Calculated properties

formula & space group & functional & result \\
\hline
Hf2AlN MAX phase & - & OFR2 & volume 15.4 Å³ per atom \\
RaGdAgSe3 & Cmcm & r2SCAN+rVV10 & electrons per atom (filled shells, Ag 4d) 9.8; band centre from the valence band top (filled shells, Ag 4d) -3.87 eV; electrons per atom (filled shells, Gd 5d) 1.9; electrons per atom (filled shells, Gd 4f) 7.1; band centre from the valence band top (filled shells, Gd 4f) -4.87 eV; electrons per atom (filled shells, Se 4p) 5.0 \\